CrNi$_2$ (No. 12); r2SCAN + SOC; MAE per unit volume 0.21 MJ/m³; magnetic anisotropy ΔE 0.045 meV per magnetic atom; spin-only magnetisation 0.14 T
Ba$_3$Mn$_2$PtO$_9$ (No. 166); r2SCAN+U shifted to the HSE06 gap; n$_{⊥c}$ (λ = 589 nm) 2.35; n (E ∥ c, λ = 589 nm) 2.55
MgSi$_2$B$_{12}$ (No. 62), In on the Si site, Wyckoff 4c, x = 0.08, y = 0.25, z = 0.87; r2SCAN with HSE06 band edges (remark: further charges may be stable); (0/1-) defect level above the top of the valence band 1.49 eV; (0/1-) defect level below the bottom of the conduction band 1.15 eV
Y$_2$BiRuO$_8$ (No. 65); DFT-r2SCAN; Néel temperature 18 K; MFA critical temperature T$_c$ 23 K; Curie–Weiss temperature -17 K; spin-wave bandwidth 13 meV; maximum spin-wave velocity 7.4 km s⁻¹; slowest magnon speed 4.7 km s⁻¹
Na$_2$Li$_2$MnO$_4$ (No. 12); r2SCAN+U; energy above the convex hull 40 meV per atom; ρ 3.15 g cm⁻³
YAsP$_4$ (No. 11), at a temperature of 300 K; DFT-r2SCAN; frequency at 50% cumulative lattice thermal conductivity for 100 nm grains 77 cm⁻¹; frequency at 90% cumulative lattice thermal conductivity for 100 nm grains 146 cm⁻¹
Cu-La-Ti glass (23 at.% La and 13 at.% Ti, balance Cu); DFT-r2SCAN (remark: a learned potential made the glass; this method failed its lab check); total thermal conductivity at 100 K 1.89 W/m-K; total thermal conductivity at 150 K 2.69 W/m-K; total thermal conductivity at 200 K 3.47 W/m-K; total thermal conductivity at 250 K 4.25 W/m-K; total thermal conductivity at 400 K 6.57 W/m-K; total thermal conductivity at 500 K 8.13 W/m-K
cubic CuI(110)/hexagonal CdS(11$\bar{2}$0); r2SCAN+rVV10 with HSE06 band edges; valence band lineup (film measured from the substrate) 1.42 eV; conduction band lineup (film measured from the substrate) 1.78 eV
AgAuCl$_2$ (No. 12); r2SCAN+rVV10 shifted to the HSE06 gap; long-wavelength limit of the optical refractive index n$_∞$ 2.14; ion-clamped dielectric constant 4.59; refractive index at a wavelength of 589 nm 2.21; long-wavelength Δn 0.213; birefringence Δn at 589 nm 0.231; Abbe number (ν$_d$) 21
ZnBeSe$_2$ (No. 115), electron transport; HSE06 + SOC; maximum PF/τ at room temperature with a Seebeck coefficient of at least 100 μV/K in magnitude 10 ×10¹⁰ W/(m K² s); maximum PF/τ at 600 K with a Seebeck coefficient of at least 100 μV/K in magnitude 30 ×10¹⁰ W/(m K² s)
Sc$_5$MgZn$_6$ (No. 71); DFT-r2SCAN; shortest Sc–Zn distance 2.84 Å; shortest Mg–Zn distance 2.85 Å
Rb$_2$PaU$_2$S$_6$ (No. 12); r2SCAN+rVV10; magnetization 0.24 T
TiP-type HfAs (No. 194), p-type carriers; r2SCAN + SOC (remark: The undoped crystal's own electrons and holes change the coefficient by 10 μV/K or more up to 10²¹ per cm³ at 300 K, up to 10²¹ at 600 K and up to 10²¹ at 900 K, and the second set's often at heavier doping and lower temperature too. Those values, of which some even have their sign reversed, hang on the overlap, and on giving electrons and holes the same relaxation time. r2SCAN can close a real gap. HSE06 gives these bands no gap); Seebeck coefficient at 600 K and a carrier concentration of 1e+18 cm⁻³ -25 μV/K; Seebeck coefficient at 600 K and a carrier concentration of 1e+19 cm⁻³ -25 μV/K; Seebeck coefficient at 600 K and a carrier concentration of 1e+20 cm⁻³ -24 μV/K; Seebeck coefficient at 600 K and a carrier concentration of 1e+21 cm⁻³ -5 μV/K
ZnCN2 (R-3m); DFT-r2SCAN; energy above the convex hull 52 meV per atom; cohesive energy 4.76 eV/atom; ρ 4.13 g cm⁻³
pyrochlore Sn$_2$Ta$_2$O$_7$; DFT-HSE06; theoretical band gap 2.31 eV
Ti$_4$TaCrB$_4$ (No. 156), in the Ti$_4$TaCrC$_4$ lattice; DFT-HSE06; mean density of states in a window of roughly ±0.2 eV centred on E$_F$ 0.330 states/eV per atom; degree of spin polarisation around E$_F$ 24.64 %; largest local magnetic moment (spin contribution) 2.635 μ_B
wurtzite ZnO (P63mc), Rh on Zn's site, in the growth that favours it most; r2SCAN with HSE06 band edges; midgap formation energy 2.12 eV
Ti$_2$Se(010) with a PtSn(10$\bar{1}$1) overlayer; r2SCAN+rVV10; interface separation energy 2.84 J m⁻²; d$_{min}$ (film–substrate) 2.49 Å; contact potential 1.16 eV
Zr$_3$InS (No. 63); DFT-r2SCAN; plasma frequency ω$_p$ 3.05 eV; v$_F$,rms 3.60 ×10⁵ m/s; bulk resistivity × electron mean free path 20.3 ×10⁻¹⁶ Ω m²; lowest plasma frequency ω$_p$ 2.32 eV; ħω_p (max) 4.13 eV; ρ$_{0λ}$ along the best axis 12.2 ×10⁻¹⁶ Ω m²
CdZnTe$_2$(112) [zincblende (110)] with a TaRu(101) overlayer; r2SCAN+rVV10; d$_{min}$ (film–substrate) 2.48 Å; interface dipole potential step ΔV 0.807 eV
RbMgVCl6 (C2); r2SCAN+U+rVV10; magnetization 0.093 T
BaFe$_2$(PO$_4$)$_2$ (No. 1); r2SCAN+U; second-order elastic constant C$_{45}$ -1.7 GPa; second-order elastic constant C$_{46}$ 7.3 GPa; second-order elastic constant C$_{56}$ -4.5 GPa
Fe3P (I-4); vdW-DF2; magnetic moment per atom 1.49 Bohr magnetons per atom [measured: saturation moment per atom 1.38 μB]
WMoO$_4$ (No. 2); Boltzmann equation in the hybrid HSE06 (remark: without scattering by spins); κ$_L$,max/κ$_L$,min at room temperature (HSE06, BTE) 1.44; HSE06 lattice thermal conductivity along the least conductive direction at room temperature 28.74 W/m-K; orientationally averaged κ$_{ph}$ at room temperature from the BTE with HSE06 force constants 33.56 W/m-K
Mn$_3$Cr$_2$Si$_3$O$_{12}$ garnet; r2SCAN+U; mean on-site interatomic force constant (IFC) for Mn 106 N/m; mean on-site interatomic force constant (IFC) for Cr 409 N/m; mean on-site interatomic force constant (IFC) for Si 686 N/m; mean on-site interatomic force constant (IFC) for O 290 N/m
praseodymium pentaphosphide (No. 11); DFT-HSE06; intrinsic Seebeck coefficient at room temperature with DOS scattering -456 μV/K; intrinsic Seebeck coefficient at 600 K with DOS scattering -335 μV/K; intrinsic Seebeck coefficient at 900 K with DOS scattering -274 μV/K
tritantalum pentanitride (No. 63), Si on the Ta site, crystallographic site 8f, atomic coordinates (0, 0.13, 0.56); DD-RSH-CAM; (3+/2+) defect level above the top of the valence band 1.24 eV; (3+/2+) defect level below the bottom of the conduction band 1.11 eV; (2+/1-) defect level above the top of the valence band 1.28 eV; (2+/1-) defect level below the bottom of the conduction band 1.07 eV
Ga2CrMoO6 (C2/c); r2SCAN+U; second-order elastic constant C$_{44}$ 77.8 GPa; second-order elastic constant C$_{55}$ 65.3 GPa; second-order elastic constant C$_{66}$ 67.3 GPa; second-order elastic constant C$_{15}$ 0.2 GPa; second-order elastic constant C$_{25}$ 9.5 GPa; second-order elastic constant C$_{35}$ -2.8 GPa
LaMnAl4 (Cmcm); DFT-r2SCAN; product of resistivity and electron mean free path along the least favourable axis 44.3 ×10⁻¹⁶ Ω m²
CuGeAsS (No. 160); r2SCAN + SOC (remark: The undoped crystal's own electrons and holes change the coefficient by 10 μV/K or more up to 10²⁰ per cm³ at 300 K, up to 10²⁰ at 600 K and up to 10²¹ at 900 K, and the second set's often at heavier doping and lower temperature too. Those values, of which some even have their sign reversed, hang on the overlap, and on giving electrons and holes the same relaxation time. r2SCAN can close a real gap. HSE06 gives these bands a gap of 0.40 eV); intrinsic Seebeck coefficient at room temperature with DOS scattering -88 μV/K; intrinsic Seebeck coefficient at 600 K with DOS scattering -92 μV/K; intrinsic Seebeck coefficient at 900 K with DOS scattering -90 μV/K
Ti$_2$Pd$_2$GaSb (No. 122); DFT-r2SCAN; E$_g$ (r2SCAN, no SOC) 0.63 eV
HfFeP (No. 189); DFT-r2SCAN; magnetic moment per atom 0.00 Bohr magnetons per atom